With HSE06 + spin-orbit coupling, we obtain for p-type transport in Al₂Ag₂TeSe₃ (#5) a thermopower at room temperature for a doping level of 1e+18 cm⁻³ of 472 uV/K, a thermopower at room temperature for a doping level of 1e+19 cm⁻³ of 285 uV/K, a thermopower at room temperature for a doping level of 1e+20 cm⁻³ of 152 uV/K and a thermopower at room temperature for a doping level of 1e+21 cm⁻³ of 82 uV/K.
With HSE06 + spin-orbit coupling, we obtain for p-type transport in SnBaGeO₅ (#15) a thermopower at room temperature for a doping level of 1e+18 cm⁻³ of 703 uV/K, a thermopower at room temperature for a doping level of 1e+19 cm⁻³ of 505 uV/K, a thermopower at room temperature for a doping level of 1e+20 cm⁻³ of 307 uV/K and a thermopower at room temperature for a doping level of 1e+21 cm⁻³ of 113 uV/K.
Calculations on p-type transport in Rb₅SiO₅H (#12) with r2SCAN + spin-orbit coupling (remark: The holes are so heavy that they may hop rather than move in bands, which the calculation assumes) yield a thermopower at room temperature for a doping level of 1e+18 cm⁻³ of 768 uV/K, a thermopower at room temperature for a doping level of 1e+19 cm⁻³ of 569 uV/K, a thermopower at room temperature for a doping level of 1e+20 cm⁻³ of 371 uV/K and a thermopower at room temperature for a doping level of 1e+21 cm⁻³ of 172 uV/K.
With HSE, we obtain for electrons in NdN (Fm-3m) a thermopower at room temperature for a doping level of 1e+18 cm⁻³ of -406 uV/K, a thermopower at room temperature for a doping level of 1e+19 cm⁻³ of -215 uV/K and a thermopower at room temperature for a doping level of 1e+20 cm⁻³ of -72 uV/K.
With r2SCAN + spin-orbit coupling, we obtain for electrons in SrGeTeO6 (P312) a thermopower at room temperature for a doping level of 1e+18 cm⁻³ of -400 uV/K, a thermopower at room temperature for a doping level of 1e+19 cm⁻³ of -210 uV/K and a thermopower at room temperature for a doping level of 1e+20 cm⁻³ of -68 uV/K.
Calculations on free carriers (electrons) in tantalum dioxide (#61) with HSE06 + spin-orbit coupling yield a thermopower at room temperature for a doping level of 1e+18 cm⁻³ of -418 uV/K, a thermopower at room temperature for a doping level of 1e+19 cm⁻³ of -228 uV/K and a thermopower at room temperature for a doping level of 1e+20 cm⁻³ of -78 uV/K.
With HSE, we obtain for holes in Ca3Ge2As4 (P21/c) a thermopower at room temperature for a doping level of 1e+18 cm⁻³ of 417 uV/K, a thermopower at room temperature for a doping level of 1e+19 cm⁻³ of 225 uV/K, a thermopower at room temperature for a doping level of 1e+20 cm⁻³ of 74 uV/K and a thermopower at room temperature for a doping level of 1e+21 cm⁻³ of 43 uV/K.
Calculations on p-type transport in TaZnO₃ (#2) with HSE06 + spin-orbit coupling yield a thermopower at room temperature for a doping level of 1e+18 cm⁻³ of 602 uV/K, a thermopower at room temperature for a doping level of 1e+19 cm⁻³ of 404 uV/K, a thermopower at room temperature for a doping level of 1e+20 cm⁻³ of 210 uV/K and a thermopower at room temperature for a doping level of 1e+21 cm⁻³ of 69 uV/K.
With HSE06 + spin-orbit coupling, we obtain for p-type transport in strontium chlorate (#43) (remark: The holes are so heavy that they may hop rather than move in bands, which the calculation assumes) a thermopower at room temperature for a doping level of 1e+18 cm⁻³ of 774 uV/K, a thermopower at room temperature for a doping level of 1e+19 cm⁻³ of 576 uV/K, a thermopower at room temperature for a doping level of 1e+20 cm⁻³ of 378 uV/K and a thermopower at room temperature for a doping level of 1e+21 cm⁻³ of 189 uV/K.
With r2SCAN + spin-orbit coupling, we obtain for p-type transport in VAgK₂S₄ (#70) a thermopower at room temperature for a doping level of 1e+18 cm⁻³ of 595 uV/K, a thermopower at room temperature for a doping level of 1e+19 cm⁻³ of 398 uV/K, a thermopower at room temperature for a doping level of 1e+20 cm⁻³ of 208 uV/K and a thermopower at room temperature for a doping level of 1e+21 cm⁻³ of 67 uV/K.
With HSE06 + spin-orbit coupling, we obtain for p-type transport in Bi₃O₇As (#160) a thermopower at room temperature for a doping level of 1e+18 cm⁻³ of 709 uV/K, a thermopower at room temperature for a doping level of 1e+19 cm⁻³ of 510 uV/K, a thermopower at room temperature for a doping level of 1e+20 cm⁻³ of 313 uV/K and a thermopower at room temperature for a doping level of 1e+21 cm⁻³ of 125 uV/K.
With HSE06 + spin-orbit coupling, we obtain for free carriers (electrons) in lanthanum pentaphosphide (#11) a thermopower at room temperature for a doping level of 1e+18 cm⁻³ of -501 uV/K, a thermopower at room temperature for a doping level of 1e+19 cm⁻³ of -303 uV/K, a thermopower at room temperature for a doping level of 1e+20 cm⁻³ of -121 uV/K and a thermopower at room temperature for a doping level of 1e+21 cm⁻³ of -28 uV/K.